DFT results

When P-3m1 Ag2BaS2(0001) covered by P6_3/mmc MoSe2(0001) is calculated with r2SCAN+rVV10 with HSE06 band edges, the valence offset (film less substrate) is -0.09 eV and the conduction offset (film less substrate) is -0.68 eV.
When hexagonal Mg2PdSn (P6_3/mmc, #194) is calculated with r2SCAN, the plasma frequency is 4.71 eV, the rms Fermi velocity is 8.73 ×10⁵ m/s, the resistivity times mean free path is 21.0 ×10⁻¹⁶ Ω m², the lowest plasma frequency is 2.64 eV, the highest plasma frequency is 5.45 eV and the resistivity times mean free path along best axis is 16.0 ×10⁻¹⁶ Ω m².
When ReO3-type calcium hexafluorozirconate (+0.8% biaxial strain in the (001) plane) is calculated with MACE-MPA-0 (machine-learned potential), the volume is 20.5 Å³/atom.
When tetragonal Au3Bi (I4/mmm, #139) is calculated with HSE06, the theoretical band gap is 0.00 eV.
When orthorhombic CaY2 (Cmcm, #63) is calculated with r2SCAN, the electrons per atom (filled shells, Y 4d) is 2.1 and the band centre from the Fermi level (filled shells, Y 4d) is -0.91 eV.
When trigonal CaIn2Ge2 (P-3m1, #164) is calculated with PBEsol, the volume is 24.4 Å³/atom.
We ran r2SCAN on Na2Cu2TeO6 (C2/m) (at 600 K) and found that its frequency below which heat is carried (50%) is 73 cm-1 and its frequency below which heat is carried (90%) is 222 cm-1.
We ran r2SCAN+rVV10 on triclinic BaCu2Te2Se6 (P-1, #2) and found that its electron effective mass is 0.49 m_e.